DFT results

| Crystal | Space group | Case | Method | Remark | Result |
|---|---|---|---|---|---|
| Fe5Zn3 | Cmmm | - | DFT-r2SCAN | metallic, and in good metals electrons carry most of the heat | bulk over shear modulus 2.81; longitudinal sound speed 5.15 km/s; transverse sound speed 2.53 km/s; mean sound speed 2.84 km/s; Debye temperature 366 K; minimum lattice thermal conductivity 1.1 W/(m K) |
| CaYPd4Ga2 | No. 187 | - | DFT-r2SCAN | - | field gradient Vzz (Ga) 10.0 ×10²¹ V/m²; field gradient's asymmetry (Ga) 0.00; quadrupole coupling size (Ga) 41.4 MHz; highest NQR line (Ga) 20.7 MHz |
| Mg3CuAu2 | No. 65 | - | DFT-r2SCAN | - | interband ε2 (3 eV) 3.4; interband ε2 (5 eV) 3.1 |
| LaCo4Si | No. 65 | - | DFT-r2SCAN | - | magnetic moment 0.00 μB/atom |
| ScAg2Zn | No. 216 | - | DFT-r2SCAN | - | electrons per atom (filled shells, Sc 3d) 2.1; band centre from the Fermi level (filled shells, Sc 3d) -1.78 eV; electrons per atom (filled shells, Ag 4d) 9.8; band centre from the Fermi level (filled shells, Ag 4d) -5.06 eV; electrons per atom (filled shells, Zn 3d) 10; band centre from the Fermi level (filled shells, Zn 3d) -7.45 eV |
| W4Ni9 | R-3m | (10-11) surface, 3.9 Å film | MEAM (force field) | - | surface energy 1.11 J/m2 |
| F-43m GaAs(110) on I4/mmm Na2HgO2(110) | - | - | r2SCAN+rVV10 with HSE06 band edges | - | valence offset (film less substrate) 2.61 eV; conduction offset (film less substrate) 1.12 eV |
| Zr6Cu5Zn | No. 71 | - | DFT-r2SCAN | - | field gradient Vzz (Zn) 0.36 ×10²¹ V/m²; field gradient's asymmetry (Zn) 0.53; quadrupole coupling size (Zn) 1.08 MHz; highest NQR line (Zn) 0.308 MHz |
| Sn2Ge7Si3 | No. 156 | [1-100], [11-20] shear strain component = +1.5% | DFT-PBEsol | - | lowest optical phonon at the zone centre (negative if imaginary) 34.70 cm⁻¹ |
| Ho2Au2Sn | No. 136 | (1 0 0) face, outermost layer 2 Au, subsurface Ho | DFT-r2SCAN | - | work function 3.88 eV |
| Zn3GeTe2F6 | No. 5 | - | DFT-r2SCAN | - | highest polar longitudinal frequency 663 cm-1 |
| K2PbO3 (potassium plumbate) | No. 193 | evaluated at temperature T = 600 K | DFT-r2SCAN | - | lattice thermal conductivity (a) 2.2 W/(m K); lattice thermal conductivity (b) 2.2 W/(m K); lattice thermal conductivity (c) 1.3 W/(m K) |